| Formula | Space group | Theory | Result |
|---|---|---|---|
| MnPd8 | I4/mmm | PET-OMat-S (machine-learned potential) | unit cell volume (18 atoms) 272.8 Å³ |
| TiV5CrMo | Immm | PET-OMat-S (machine-learned potential) | unit cell volume 221.1 Å³; number of formula units Z 2; volume per atom 13.82 Å³ |
| purple plague (AuAl2) | - | r2SCAN+D3(BJ) | unit cell volume (12 atoms) 215.3 Å³ |
| NbCu5 | Cmmm | hybrid DFT (HSE06) | unit cell volume (12 atoms) 156.1 Å³ |
| GaAs | P4_2/mnm | DFT-PBEsol | unit cell volume (Z = 4) 191.5 Å³ |
| Ta2Nb3TiC6 | P3m1 | DFT (r2SCAN) | unit cell volume 132.4 Å³; number of formula units Z 1; volume per atom 11.03 Å³ |
| La5Si3 | I4/mcm | DFT (r2SCAN) | unit cell volume 906.2 Å³; number of atoms in the cell 32; volume per atom 28.32 Å³ |
| La2Au2CuPt3 | Cm | DFT-PBEsol | unit cell volume (Z = 2) 318.7 Å³ |
| CdTiTeO6 | P312 | hybrid DFT (HSE06) | unit cell volume 111.2 Å³; number of formula units Z 1; volume per atom 12.35 Å³ |
| CuIr3 | Cmmm | PET-MAD-S 1.6 (machine-learned potential) | unit cell volume (8 atoms) 110.0 Å³ |
| MgZn2O3 | Cmc21 | DFT-PBEsol | unit cell volume (Z = 4) 284.5 Å³ |
| HgF2 | P4/nmm | DFT-PBE | unit cell volume (Z = 2) 87.54 Å³ |
| hawleyite (CdS) | - | PBEsol+D3 | unit cell volume (8 atoms) 194.1 Å³; volume per atom 24.27 Å³ |
| TaW3Se7Te | P3m1 | rVV10 | unit cell volume 268.1 Å³; number of formula units Z 1; volume per atom 22.34 Å³ |
| Ba2TlNbO6 | Fm-3m | SCAN+rVV10 | unit cell volume 593.5 Å³; number of atoms in the cell 40; volume per atom 14.84 Å³ |
| Pd3Au | Cmmm | hybrid DFT (HSE06) | unit cell volume 124.8 Å³; number of atoms in the cell 8 |